Calculated properties

compound; space group; functional; result
MgZn2O3; P3m1; PET-MAD-S 1.6 (machine-learned potential); volume of the unit cell (Z = 1) 70.79 Å³
ZnAuCu2Sc4; R-3m; r²SCAN; "volume of the unit cell (hexagonal axes) 432.0 Å³; number of formula units Z 3; volume per atom 18.00 Å³"
AgCsH4N2; Pm; GGA-PBEsol; volume of the unit cell (Z = 1) 107.6 Å³
Zn2PbSrO2S2; P3m1; r2SCAN+rVV10; "volume of the unit cell 152.7 Å³; number of formula units Z 1; volume per atom 19.08 Å³"